{"formula": "MoCu2Al", "sg": "F-43m", "xc": "r2SCAN", "magnetic moment [μB per atom]": 0.49}